Computed values

We ran r²SCAN on HgRbF4 [C2/c] and found that its E above hull is 8 meV/atom, its cohesive energy (E_coh) is 2.70 eV/atom, its ρ is 5.52 g/cm³ and its ΔE_f with SOC is -1.924 eV/atom.